Within r2SCAN, BaCaAu4 (space group P6/mmm) is found to have a permittivity at 633 nm (ε1) of -1.1 and a permittivity at 633 nm (ε2) of 13. Within r2SCAN, Y2RhZn16 (space group R3m) is found to have a permittivity at 633 nm (ε1) of -5.3 and a permittivity at 633 nm (ε2) of 19. Within r2SCAN, Fe6RhSi (space group P4/mmm) is found to have a permittivity at 633 nm (ε1) of -7.4 and a permittivity at 633 nm (ε2) of 24. La2Pd3Al (space group P6_3/mmc) was studied in r2SCAN, where its permittivity at 633 nm (ε1) equals -6.5 and its permittivity at 633 nm (ε2) equals 22. Within r2SCAN, Nb2RhTe4 (space group C2/m) is found to have a permittivity at 633 nm (ε1) of 8.8 and a permittivity at 633 nm (ε2) of 15. Au7Ga3Sn (space group C2/m) was studied in r2SCAN, where its permittivity at 633 nm (ε1) equals -13 and its permittivity at 633 nm (ε2) equals 26. MoIr2Pt (space group Ama2) was studied in r2SCAN, where its permittivity at 633 nm (ε1) equals 13 and its permittivity at 633 nm (ε2) equals 40. Cu2ZrSb2O4Se2 (space group I4/mmm) was studied in r2SCAN, where its permittivity at 633 nm (ε1) equals 11 and its permittivity at 633 nm (ε2) equals 11. Within r2SCAN, CaYMg2Au4 (space group R-3m) is found to have a permittivity at 633 nm (ε1) of -13 and a permittivity at 633 nm (ε2) of 6.0. Ni2ZnGa2 (space group P-3m1) was studied in r2SCAN, where its permittivity at 633 nm (ε1) equals -1.7 and its permittivity at 633 nm (ε2) equals 10. Mg3Au2 (space group P-3m1) was studied in r2SCAN, where its permittivity at 633 nm (ε1) equals -5.5 and its permittivity at 633 nm (ε2) equals 23. Within r2SCAN, LaCuP2 (space group Fmm2) is found to have a permittivity at 633 nm (ε1) of 10 and a permittivity at 633 nm (ε2) of 12.